Simulation summary

- high-pressure orthorhombic FeP$_{4}$: r2SCAN (remark: without LO-TO splitting) highest Γ-point phonon frequency 523 cm^-1
- O1-NiO$_{2}$ (P$\bar{3}$m1), uniaxially strained by +1.6% along [1$\bar{1}$00]: rVV10 (remark: doubtful: it relaxed to a cell whose proportions differ from the given one's by over 8%; without LO-TO splitting) highest Γ-point phonon frequency 607 cm^-1
- ScHfN2 (P63/mmc): MACE-MPA-0 (machine-learned potential) (remark: without LO-TO splitting) highest Γ-point phonon frequency 586 cm^-1
- TaNbGe (Fmmm), uniaxially strained by -1% along [001]: SevenNet-0 (machine-learned potential) (remark: without LO-TO splitting) highest Γ-point phonon frequency 250 cm^-1
- Zn3MoN4 (I-42m): r2SCAN (remark: without LO-TO splitting) highest Γ-point phonon frequency 847 cm^-1
- Sc$_{2}$(CO$_{3}$)$_{3}$ (I2$_{1}$3): r2SCAN (remark: has imaginary modes; without LO-TO splitting) highest Γ-point phonon frequency 1631 cm^-1
- Cs$_{4}$HF$_{3}$ (Pm$\bar{3}$m): r2SCAN+rVV10 (remark: without LO-TO splitting) highest Γ-point phonon frequency 562 cm^-1
- TaTiN$_{2}$ (P31m): SevenNet-0 (machine-learned potential) (remark: without LO-TO splitting) highest Γ-point phonon frequency 616 cm^-1
- In$_{4}$N$_{2}$PAs (I$\bar{4}$), biaxial ε$_{∥}$ = +3%, (001) plane: vdW-DF2 (remark: without LO-TO splitting) highest Γ-point phonon frequency 408 cm^-1
- In2B2Al3Sb7 (R3m): PET-OMat-S (machine-learned potential) (remark: without LO-TO splitting) highest Γ-point phonon frequency 538 cm^-1
- TiSn$_{3}$C$_{4}$ (R3m): PET-OMat-S (machine-learned potential) (remark: without LO-TO splitting) highest Γ-point phonon frequency 688 cm^-1
- Hf2Ti2Ru (R-3m): r2SCAN (remark: without LO-TO splitting) highest Γ-point phonon frequency 249 cm^-1